DFT results

Within HSE06 with spin-orbit coupling where it matters, averaged at 300 K, over all directions, Mg2HgZnSe4 (I-42m) is found to have an avg. m_h* at the HSE06 level of 0.91 m_e.